DFT results

| crystal | functional | valence band step from BP to MgSc₂S₄ [eV] | conduction band step from BP to MgSc₂S₄ [eV] |
|---|---|---|---|
| MgSc₂S₄(110)/BP(110) | r2SCAN+rVV10 with HSE06 band edges | -0.85 | -0.20 |